Computed values

compound  symmetry  functional  result
C12H11NO3S2  P21  r²SCAN+rVV10  2p orbital population per C atom (occupied states) 2.7; mean energy of the filled carbon 2p states measured from the valence band edge -5.19 eV; 1s orbital population per H atom (occupied states) 0.7; mean energy of the filled hydrogen 1s states measured from the valence band edge -5.70 eV; 2p orbital population per O atom (occupied states) 4.2; mean energy of the filled oxygen 2p states measured from the valence band edge -5.43 eV
MnCoCuZn  F-43m  DFT (r2SCAN)  3d orbital population per Mn atom (occupied states) 5.8; DOS-weighted average of E − E_F over occupied Mn 3d states -2.58 eV; 3d orbital population per Co atom (occupied states) 7.9; DOS-weighted average of E − E_F over occupied Co 3d states -2.05 eV; 3d orbital population per Cu atom (occupied states) 9.7; DOS-weighted average of E − E_F over occupied Cu 3d states -3.51 eV